Calculated properties

compound	symmetry	theory	result
monoclinic Cs3RbAu2P2	No. 6	PBEsol	cell volume V 260.8 Å³; number of formula units Z 1
Ga4NPAs2	Amm2	GFN1-xTB (tight binding)	conventional cell volume (Z = 2) 331.7 Å³
orthorhombic GaIn3Sb4	No. 38	rev-vdW-DF2	volume of the conventional unit cell 560.8 Å³; number of formula units Z 2
chalcopyrite LiInS2	-	revPBE	cell volume V 383.7 Å³; number of formula units Z 4
orthorhombic ZrV2C	No. 63	PBEsol	cell volume (Z = 4) 199.8 Å³
Co2Al3	P-3m1	BEEF-vdW	unit cell volume 68.70 Å³; number of formula units Z 1
tetragonal Hf2SnSiO8	No. 119	r2SCAN	unit cell volume 284.4 Å³; number of atoms in the cell 24; volume per atom 11.85 Å³
tetragonal CuGaO2	No. 99	PBE+D3(BJ)	conventional cell volume (4 atoms) 49.38 Å³
triclinic LaBN2	No. 2	MACE-MPA-0 (machine-learned potential)	unit-cell volume (Z = 6) 311.6 Å³
trigonal CsLiHgF6	No. 149	MS0	unit cell volume (Z = 1) 168.6 Å³; volume per atom 18.73 Å³
Sr2MgIn4Ga3	P-4m2	r2SCAN	unit-cell volume (10 atoms) 254.2 Å³
cubic LiZn13	No. 226	r2SCAN	unit cell volume 1740 Å³; number of formula units Z 8; volume per atom 15.54 Å³